Computed values

PBE+D3(BJ) run on NaAlTe2 (space group Amm2) finished: unit cell volume (Z = 2) = 221.1 Å³, volume per atom = 27.64 Å³
r2SCAN+U run on Mo2P4O15 (space group P21) finished: unit cell volume (Z = 2) = 578.3 Å³